DFT results

We ran r²SCAN on AlCuRhMg3Y3 (P-6, No. 174) and found that its ΔE_f is -0.41 eV/atom.
When rhombohedral antimony ((10-10) plane strained biaxially by +3%, remaining dimensions unchanged) is calculated with PET-OMAD-S (machine-learned potential), the minimum optical phonon frequency ω_min at the Γ point (imaginary modes negative) is 92.17 1/cm.
When the Vac_O-H_i complex in monoclinic zirconia (P21/c, No. 14) is calculated with HSE, the total magnetic moment in charge state +3 is 0 μB, the total magnetic moment in charge state -1 is 0 μB and the total magnetic moment in charge state -2 is 1 μB.
We ran r²SCAN on MgPdSn (F-43m) and found that its high-energy cut-off of the phonon spectrum is 29 meV.
When Cs2CuCl4 (Pnma) is calculated with GGA-PBEsol (remark: from a calculation that gave no moduli), the second-order elastic constant C11 is 19.8 GPa, the second-order elastic constant C12 is 6.7 GPa, the second-order elastic constant C13 is 11.4 GPa, the second-order elastic constant C33 is 22.2 GPa, the second-order elastic constant C44 is -0.1 GPa and the second-order elastic constant C66 is 2.4 GPa.
When Ra3MnNb2O9 (P-3m1) is calculated with r2SCAN+U, the energy above the convex hull is 0.0 meV atom⁻¹, the ρ is 8.05 g cm⁻³ and the formation energy per atom including spin-orbit coupling is -3.077 eV/atom.
When TaRhCoZn (F-43m) is calculated with PET-OMat-S (machine-learned potential) (remark: doubtful: the cell is unstable against strain in DFT), the incompressibility is 197 GPa.
We ran r²SCAN on Sn4As (R-3m, No. 166) and found that its ρ is 6.76 g cm⁻³, its formation energy with respect to competing phases is 106 meV atom⁻¹, its cohesive energy E_c is 3.11 eV/atom and its DOS at the Fermi level is 0.37 per eV per atom.
We ran r2SCAN+rVV10 on PaYCs2Se4 (P2/m, No. 10) and found that its average partial charge on cesium by Bader partitioning is 0.75 e, its average partial charge on yttrium by Bader partitioning is 1.94 e, its average partial charge on protactinium by Bader partitioning is 1.94 e and its average partial charge on selenium by Bader partitioning is -1.34 e.
When interstitial Hg in MgHg3Se4 (P-43m) is calculated with HSE (remark: further charges may be stable), the (+2/+1) defect level above the top of the valence band is 0.75 eV, the (+2/+1) defect level below the bottom of the conduction band is 0.01 eV, the (+1/0) defect level above the top of the valence band is 0.77 eV and the (+1/0) defect level below the bottom of the conduction band is 0.00 eV.
We ran r2SCAN+rVV10 on Rb3Ge2Br5Cl2 (I4/mmm, No. 139) and found that its ΔE_f is -1.39 eV/atom.
We ran r2SCAN+rVV10 on BiCa4NTe (Cmcm, No. 63) and found that its effective electron mass in the c direction is 0.24 mₑ, its m_e*[100] is 0.25 mₑ and its effective electron mass in the b direction is 1.1 mₑ.
When bismuth monotelluride (BiTe) (Fm-3m, No. 225) is calculated with GGA-PBEsol (remark: doubtful), the Fermi velocity averaged over the Fermi surface is 12.24 10⁵ m/s.
We ran r²SCAN on Al6Pd5Mg (Cmmm, No. 65) and found that its free-carrier plasma energy without interband screening is 6.29 eV, its minimum Drude plasma frequency over polarization directions is 5.94 eV, its position of the lowest plasmon resonance is 17.11 eV, its plasmonic FOM (−Re ε/Im ε) at 633 nm is 0.06, its α_s (opaque sample) is 34 % and its visible light transmission (VLT) through a 10 nm film is 33 %.
When barium aluminum tantalate (Ba2AlTaO6) (Fm-3m, No. 225) is calculated with GGA-PBEsol, the cell volume per atom is 12.5 Å3/atom.
We ran r2SCAN with HSE06 band edges on the PtZn/6H-SiC(000-1) interface (remark: this method failed its lab check) and found that its n-type SBH is 1.20 eV and its p-type SBH is 1.71 eV.